r2SCAN+rVV10 gives La4GeSb2Te [P2/m] a number of electrons in occupied 5d states per La atom of 2.0, a number of electrons in occupied 4f states per La atom of 0.1, a mean energy of the filled lanthanum 4f states measured from the Fermi level of -1.37 eV, a number of electrons in occupied 4s states per Ge atom of 1.4, a mean energy of the filled germanium 4s states measured from the Fermi level of -7.17 eV and a number of electrons in occupied 4p states per Ge atom of 3.1.
r²SCAN gives In10CuAgS16 [P-4m2, tetragonal] a m* of holes parallel to the (001) plane of 1.4 m_e and a hole effective mass along the c axis of 12 m_e.
r2SCAN+rVV10 gives BaBi2Sb [C2/m] a number of electrons in occupied 5p states per Ba atom of 6.0, a mean energy of the filled barium 5p states measured from the Fermi level of -14.01 eV, a number of electrons in occupied 6s states per Bi atom of 1.9, a mean energy of the filled bismuth 6s states measured from the Fermi level of -10.89 eV, a number of electrons in occupied 6p states per Bi atom of 3.4 and a mean energy of the filled bismuth 6p states measured from the Fermi level of -2.55 eV.
optB86b-vdW predicts that Mo4WNb [P3m1, trigonal] has an average volume per atom of 15.9 A^3/atom.
r²SCAN predicts that ScCu2Se3 [C2/m, monoclinic] has a main component Vzz of the EFG tensor at Sc of -1.30 ×10²¹ V/m², a ηQ(Sc) of 0.33, a Sc quadrupolar coupling magnitude of 6.94 MHz and a maximum scandium nuclear quadrupole resonance (NQR) frequency of 1.47 MHz.
r²SCAN gives AlAgCa4 [P4/mmm, tetragonal] (remark: metallic, and in good metals electrons carry most of the heat) a K/G of 1.65, a longitudinal sound velocity vL of 4.33 km/s, a transverse acoustic velocity of 2.51 km/s, a mean sound speed of 2.78 km/s, a Debye characteristic temperature of 263 K and a κph,min of 0.53 W/mK.
r2SCAN+rVV10 predicts that Sc4As3S [Cmmm, orthorhombic] has a crystallographic density Dx of 4.62 g cm⁻³, a signed distance to the hull of all other phases (positive above) of 3 meV per atom, an E_coh per atom of 5.41 eV/atom and an electronic DOS g(EF) of 0.23 per eV per atom.
HSE gives Pt3ZnO6 [Cmmm, orthorhombic] a computed bandgap of 1.23 eV.
r2SCAN+rVV10 gives a film of Be (0001) on YF3 (111) (β-YF3 type) (remark: this method failed a lab check: a work of adhesion's change between two substrates) an ideal work of separation of 0.48 J m-2, an adhesion work (no more than twice the surface energy of the metal) of 0.48 J m-2 and a contact angle θ of 139 deg.
r²SCAN predicts that Cr2PbSrO8 [P-3m1, trigonal] has a density of states effective mass for electrons of 4.5 m_e, a NC (300 K) of 2.4e+20 cm⁻³, a ΔE to next CB of 0.09 eV, a mh of 2.6 m_e, a m*_DOS,h of 4.1 m_e and a 300 K effective density of valence-band states NV of 2.1e+20 cm⁻³.
r2SCAN with HSE06 band edges predicts that F on O's site in K2Cd(SeO3)2 [R-3m] has a full width at half maximum of the emission band at 300 K for electron capture at charge +1 of 0.87 eV.
HSE predicts that Al2PbSiO6 [C2/c, monoclinic] has a computed minimum vertical gap between the valence and conduction bands of 5.31 eV, a computed energy gap including spin-orbit interaction of 4.78 eV and a computed direct band gap with SOC of 4.84 eV.
r2SCAN+U+rVV10 predicts that Mn2TlCs2Cl7 [I4/mmm, tetragonal] has an electron band mass of 4.40 m_e.
GGA-PBEsol gives TaMnSr2O6 [Fm-3m, cubic] (remark: doubtful) a formation energy from the elements of -2.81 eV/atom.
r2SCAN+D3(BJ) predicts that a substitutional In impurity at the Si site (In_Si) in silicon disulfide [P2_1/c, monoclinic] (1 in 12) has a total magnetization of the cell of 1 μ_B and a max. atomic spin moment ms of 0.159 μ_B.
r²SCAN predicts that CrTi2 [Cmcm, orthorhombic] (-1% biaxial strain in the (001) plane) has a d_max from Cr to its first coordination shell of 2.443 Å and a strain along the (001) plane normal of 0.971 %.
r²SCAN predicts that Ba2MgAg [Amm2] has a formation energy from the elements of -0.12 eV/atom.
GGA-PBEsol gives NiIr4Si2 [R-3m, rhombohedral] (+4.5% biaxial strain in the (0001) plane) an electronic DOS in a window of about ±0.2 eV centered on the Fermi energy of 0.666 states/eV per atom, a strain energy of 78.25 meV per atom and an average in-plane normal stress (+ tensile, − compressive) of 19.27 GPa.
r²SCAN gives CoFe4Cr [P4/mmm, tetragonal] an optical dielectric constant (real part, 633 nm) of 3.3 and a dielectric loss factor ε″ at 633 nm wavelength of 25.
HSE gives ReNb8 [I4/mmm, tetragonal] (at 16 GPa) an electronic DOS in a window of about ±0.2 eV centered on the Fermi energy of 0.867 states/eV per atom.
r2SCAN+U predicts that MnSrSeO6 [P312, trigonal] has a maximum atomic magnetic moment μ_max of 2.58 μ_B, a magnetization of 0.00 T and a lowest energy among non-FM spin configurations, referenced to FM of -1 meV per magnetic atom.
r2SCAN+rVV10 predicts that PuCsCl6 [C2/m, monoclinic] has a computed minimum vertical gap between the valence and conduction bands of 1.17 eV and a computed energy gap including spin-orbit interaction of 1.20 eV.
HSE gives AgSrP [P6_3/mmc, hexagonal] a computed bandgap of 0.93 eV.
r²SCAN gives InPd4Ca5 [P4/mmm, tetragonal] a modulus of rigidity (G) of 20.5 GPa, an elastic modulus (E) of 54.6 GPa, a transverse contraction ratio of 0.33, a crystallographic density Dx of 5.40 g cm⁻³, a bulk modulus under hydrostatic loading of 53.7 GPa and an elastic anisotropy (universal index) of 1.4.